Q: What does r²SCAN give for LaYIr4Si4 [P4/mmm, No. 123]?
A: The electrons per atom (filled shells, Ir 5d) is 8.1, the band centre from the Fermi level (filled shells, Ir 5d) is -3.85 eV, the electrons per atom (filled shells, Si 3p) is 2.8 and the band centre from the Fermi level (filled shells, Si 3p) is -4.55 eV.

Q: What does r²SCAN give for Pd3ZnIn2 [P4/mmm]?
A: The electrons per atom (filled shells, Pd 4d) is 9.4, the band centre from the Fermi level (filled shells, Pd 4d) is -3.30 eV, the electrons per atom (filled shells, Zn 3d) is 10, the band centre from the Fermi level (filled shells, Zn 3d) is -7.44 eV, the electrons per atom (filled shells, In 5s) is 1.0 and the band centre from the Fermi level (filled shells, In 5s) is -6.82 eV.

Q: What does r²SCAN give for BaSi2TeO8 [C2/m]?
A: The electrons per atom (filled shells, Ba 5p) is 5.9, the band centre from the valence band top (filled shells, Ba 5p) is -10.04 eV, the electrons per atom (filled shells, Si 3p) is 0.9, the band centre from the valence band top (filled shells, Si 3p) is -4.41 eV, the electrons per atom (filled shells, Te 5s) is 0.7 and the band centre from the valence band top (filled shells, Te 5s) is -11.28 eV.

Task: estimate the r2SCAN+U result for CaCu3Ga2Sb2O12 [Pn-3, No. 201].
Answer: electrons per atom (filled shells, Cu 3d) 9.2, band centre from the valence band top (filled shells, Cu 3d) -3.19 eV, electrons per atom (filled shells, Ga 4s) 0.5, band centre from the valence band top (filled shells, Ga 4s) -6.46 eV, electrons per atom (filled shells, Ga 4p) 0.8 and band centre from the valence band top (filled shells, Ga 4p) -4.41 eV

Task: estimate the r2SCAN+U result for CaScPuO6 [P-31c].
Answer: electrons per atom (filled shells, Sc 3d) 1.1, band centre from the valence band top (filled shells, Sc 3d) -2.32 eV, electrons per atom (filled shells, Pu 6d) 1.6, band centre from the valence band top (filled shells, Pu 6d) -3.36 eV, electrons per atom (filled shells, Pu 5f) 4.7 and band centre from the valence band top (filled shells, Pu 5f) -1.86 eV

Q: What does r²SCAN give for Nd5As4O12Cl3 [P2/c, No. 13]?
A: The electrons per atom (filled shells, O 2p) is 4.9, the band centre from the valence band top (filled shells, O 2p) is -2.84 eV, the electrons per atom (filled shells, Cl 3p) is 5.5 and the band centre from the valence band top (filled shells, Cl 3p) is -2.15 eV.

Task: estimate the r²SCAN result for YbYAgS3 [C2/m, No. 12].
Answer: electrons per atom (filled shells, S 3p) 4.8 and band centre from the Fermi level (filled shells, S 3p) -4.24 eV

Task: estimate the r2SCAN+rVV10 result for Rb2CaBe2Se4 [C2/m].
Answer: electrons per atom (filled shells, Rb 4p) 6.0, band centre from the valence band top (filled shells, Rb 4p) -11.02 eV, electrons per atom (filled shells, Se 4p) 4.9 and band centre from the valence band top (filled shells, Se 4p) -2.05 eV

Q: What does r²SCAN give for Ca2Rh5GaB2 [P4/mbm]?
A: The electrons per atom (filled shells, B 2p) is 2.4 and the band centre from the Fermi level (filled shells, B 2p) is -4.07 eV.

Task: estimate the r²SCAN result for MgHf2In [P4/mmm].
Answer: electrons per atom (filled shells, Hf 5d) 3.2, band centre from the Fermi level (filled shells, Hf 5d) -1.51 eV, electrons per atom (filled shells, In 5s) 1.2, band centre from the Fermi level (filled shells, In 5s) -6.26 eV, electrons per atom (filled shells, In 5p) 2.8 and band centre from the Fermi level (filled shells, In 5p) -2.58 eV

Task: estimate the r²SCAN result for ScMg5 [Cmmm, No. 65].
Answer: electrons per atom (filled shells, Sc 3d) 2.3 and band centre from the Fermi level (filled shells, Sc 3d) -0.95 eV

Task: estimate the r²SCAN result for CaHg4F10 [I4/m, No. 87].
Answer: electrons per atom (filled shells, Hg 5d) 9.9, band centre from the valence band top (filled shells, Hg 5d) -3.25 eV, electrons per atom (filled shells, F 2p) 5.7 and band centre from the valence band top (filled shells, F 2p) -2.04 eV

Task: estimate the r²SCAN result for Ba2Mg4ZnIn3 [P-4m2, No. 115].
Answer: electrons per atom (filled shells, In 5p) 3.5 and band centre from the Fermi level (filled shells, In 5p) -1.41 eV

Q: What does r²SCAN give for Zr5Al [Cmmm, No. 65]?
A: The electrons per atom (filled shells, Zr 4d) is 3.1, the band centre from the Fermi level (filled shells, Zr 4d) is -1.44 eV, the electrons per atom (filled shells, Al 3p) is 2.5 and the band centre from the Fermi level (filled shells, Al 3p) is -2.18 eV.

Q: What does r²SCAN give for Ta3NbC2As2 [P3m1, No. 156]?
A: The electrons per atom (filled shells, As 4s) is 1.5, the band centre from the Fermi level (filled shells, As 4s) is -12.31 eV, the electrons per atom (filled shells, As 4p) is 3.7 and the band centre from the Fermi level (filled shells, As 4p) is -4.36 eV.

Q: What does r²SCAN give for Sr6CdSn(BO3)6 [R-3, No. 148]?
A: The electrons per atom (filled shells, B 2p) is 1.0, the band centre from the valence band top (filled shells, B 2p) is -4.01 eV, the electrons per atom (filled shells, O 2p) is 5.1 and the band centre from the valence band top (filled shells, O 2p) is -2.35 eV.

Task: estimate the r²SCAN result for Sr(AsF6)F [P-1].
Answer: electrons per atom (filled shells, As 4s) 0.6, band centre from the valence band top (filled shells, As 4s) -9.45 eV, electrons per atom (filled shells, As 4p) 0.9, band centre from the valence band top (filled shells, As 4p) -5.72 eV, electrons per atom (filled shells, F 2p) 5.6 and band centre from the valence band top (filled shells, F 2p) -2.50 eV

Q: What does r²SCAN give for NaAcCd2O4 [I4/mmm]?
A: The electrons per atom (filled shells, O 2p) is 5.0 and the band centre from the valence band top (filled shells, O 2p) is -1.80 eV.

Task: estimate the r²SCAN result for Y4RuAl [C2/c, No. 15].
Answer: electrons per atom (filled shells, Y 4d) 2.0, band centre from the Fermi level (filled shells, Y 4d) -1.52 eV, electrons per atom (filled shells, Ru 4d) 7.5, band centre from the Fermi level (filled shells, Ru 4d) -2.12 eV, electrons per atom (filled shells, Al 3p) 2.6 and band centre from the Fermi level (filled shells, Al 3p) -1.45 eV

Q: What does r²SCAN give for YFeAl [Amm2, No. 38]?
A: The electrons per atom (filled shells, Y 4d) is 2.2, the band centre from the Fermi level (filled shells, Y 4d) is -1.86 eV, the electrons per atom (filled shells, Fe 3d) is 6.7, the band centre from the Fermi level (filled shells, Fe 3d) is -2.46 eV, the electrons per atom (filled shells, Al 3p) is 2.5 and the band centre from the Fermi level (filled shells, Al 3p) is -2.65 eV.

Task: estimate the r²SCAN result for Fr2CuF6 [I4/mmm].
Answer: electrons per atom (filled shells, Cu 3d) 8.6, band centre from the valence band top (filled shells, Cu 3d) -4.31 eV, electrons per atom (filled shells, F 2p) 5.6 and band centre from the valence band top (filled shells, F 2p) -2.02 eV

Task: estimate the r²SCAN result for ZrWMo14 [Cmmm, No. 65].
Answer: electrons per atom (filled shells, Zr 4d) 3.1, band centre from the Fermi level (filled shells, Zr 4d) -2.42 eV, electrons per atom (filled shells, W 5d) 4.8, band centre from the Fermi level (filled shells, W 5d) -2.78 eV, electrons per atom (filled shells, Mo 4d) 5.2 and band centre from the Fermi level (filled shells, Mo 4d) -2.79 eV

Q: What does r²SCAN give for Na2PdPtIn4 [Amm2]?
A: The electrons per atom (filled shells, In 5p) is 2.1 and the band centre from the Fermi level (filled shells, In 5p) is -2.83 eV.

Q: What does r²SCAN give for V2CrNi [P4/mmm]?
A: The electrons per atom (filled shells, V 3d) is 3.9, the band centre from the Fermi level (filled shells, V 3d) is -2.00 eV, the electrons per atom (filled shells, Cr 3d) is 5.2, the band centre from the Fermi level (filled shells, Cr 3d) is -1.97 eV, the electrons per atom (filled shells, Ni 3d) is 8.7 and the band centre from the Fermi level (filled shells, Ni 3d) is -2.83 eV.

Q: What does r²SCAN give for Ca6AgIn2 [P-3m1]?
A: The electrons per atom (filled shells, Ag 4d) is 9.9, the band centre from the Fermi level (filled shells, Ag 4d) is -5.11 eV, the electrons per atom (filled shells, In 5s) is 1.6, the band centre from the Fermi level (filled shells, In 5s) is -5.30 eV, the electrons per atom (filled shells, In 5p) is 3.9 and the band centre from the Fermi level (filled shells, In 5p) is -1.23 eV.

Q: What does r²SCAN give for Zr2Ru4Ga3 [C2/m]?
A: The electrons per atom (filled shells, Zr 4d) is 2.9, the band centre from the Fermi level (filled shells, Zr 4d) is -2.94 eV, the electrons per atom (filled shells, Ru 4d) is 7.4, the band centre from the Fermi level (filled shells, Ru 4d) is -2.56 eV, the electrons per atom (filled shells, Ga 4s) is 1.0 and the band centre from the Fermi level (filled shells, Ga 4s) is -7.51 eV.

Task: estimate the r²SCAN result for Zr12In3Ga [P4/mmm].
Answer: electrons per atom (filled shells, Zr 4d) 3.1, band centre from the Fermi level (filled shells, Zr 4d) -1.44 eV, electrons per atom (filled shells, In 5s) 1.1, band centre from the Fermi level (filled shells, In 5s) -6.31 eV, electrons per atom (filled shells, In 5p) 2.5 and band centre from the Fermi level (filled shells, In 5p) -2.33 eV

Task: estimate the r²SCAN result for Li2TaO3 [Immm, No. 71].
Answer: electrons per atom (filled shells, Ta 5d) 2.8, band centre from the Fermi level (filled shells, Ta 5d) -5.78 eV, electrons per atom (filled shells, O 2p) 5.1 and band centre from the Fermi level (filled shells, O 2p) -6.14 eV

Q: What does r²SCAN give for EuPd [Cmcm, No. 63]?
A: The electrons per atom (filled shells, Eu 5d) is 1.4, the band centre from the Fermi level (filled shells, Eu 5d) is -2.15 eV, the electrons per atom (filled shells, Eu 4f) is 6.8, the band centre from the Fermi level (filled shells, Eu 4f) is -0.23 eV, the electrons per atom (filled shells, Pd 4d) is 9.4 and the band centre from the Fermi level (filled shells, Pd 4d) is -2.85 eV.

Task: estimate the r²SCAN result for V4InGeC2 [P-6m2, No. 187].
Answer: electrons per atom (filled shells, V 3d) 3.9, band centre from the Fermi level (filled shells, V 3d) -2.64 eV, electrons per atom (filled shells, In 5s) 1.1, band centre from the Fermi level (filled shells, In 5s) -6.19 eV, electrons per atom (filled shells, In 5p) 2.3 and band centre from the Fermi level (filled shells, In 5p) -3.71 eV

Q: What does r²SCAN give for NaAc2TaO6 [P21/c]?
A: The electrons per atom (filled shells, Ac 6d) is 1.1, the band centre from the valence band top (filled shells, Ac 6d) is -2.19 eV, the electrons per atom (filled shells, Ac 5f) is 0.4, the band centre from the valence band top (filled shells, Ac 5f) is -1.61 eV, the electrons per atom (filled shells, Ta 5d) is 2.3 and the band centre from the valence band top (filled shells, Ta 5d) is -3.09 eV.

Q: What does r²SCAN give for ScZr2Ru4Ga [R-3m]?
A: The electrons per atom (filled shells, Ga 4s) is 1.1, the band centre from the Fermi level (filled shells, Ga 4s) is -7.06 eV, the electrons per atom (filled shells, Ga 4p) is 2.2 and the band centre from the Fermi level (filled shells, Ga 4p) is -3.30 eV.